Simulation summary

Tl3Cu8S8 (I4/mmm); r2SCAN+rVV10; magnetic moment 0.00 μB per atom